DFT results

* NaRa$_{2}$O$_{6}$Br in Fm$\bar{3}$m: HSE cell volume V (40 atoms) 580.5 Å³
* Ta6GeSi in Pm-3: GGA-PBEsol volume of the unit cell 132.2 Å³, number of atoms in the cell 8
* Mn$_{8}$Co in I4/mmm: r²SCAN unit cell volume 253.1 Å³, number of formula units Z 2
* AlGaPAs in Pm: GGA-PBEsol unit-cell volume 171.8 Å³, number of formula units Z 2
* CdNb2O6 in P-31m: r²SCAN cell volume 114.8 Å³, number of formula units Z 1
* BaPbHf$_{2}$O$_{6}$ in Fm$\bar{3}$m: r²SCAN volume of the unit cell (40 atoms) 573.2 Å³, volume per atom 14.33 Å³
* MgCu$_{2}$SnSe$_{3}$Te in Cm: GGA-PBEsol unit cell volume (16 atoms) 399.1 Å³
* Ca2RhAgN in P4/mmm: HSE unit cell volume (5 atoms) 96.84 Å³
* SrMg2F6 in P-31m: LDA volume of the conventional unit cell (Z = 1) 118.2 Å³
* Si$_{2}$Ge$_{3}$ in R3m: r²SCAN unit-cell volume (hexagonal axes) 648.4 Å³, number of formula units Z 6
* TmAu$_{3}$ in Pmmn: vdW-DF2 conventional cell volume 177.4 Å³, number of atoms in the cell 8
* RuAuZnSn in F$\bar{4}$3m: r²SCAN conventional cell volume (Z = 4) 260.9 Å³